DFT results

orthorhombic ZnSb [Pbca] | r²SCAN with HSE06 band edges | p type limit above valence band -0.52 eV | n type limit below conduction band 0.16 eV
θ-AlF3 | r²SCAN with HSE06 band edges (remark: only lower bounds) | p type limit above valence band 0.26 eV
Hf2N2S [Immm] | r²SCAN with HSE06 band edges | p type limit above valence band 0.47 eV | n type limit below conduction band -0.07 eV
GeS2 [I-42d] | r²SCAN with HSE06 band edges | p type limit above valence band 0.20 eV | n type limit below conduction band 0.47 eV
ZrS3 [Cmcm] | r²SCAN+rVV10 with HSE06 band edges | p type limit above valence band -0.37 eV | n type limit below conduction band -0.60 eV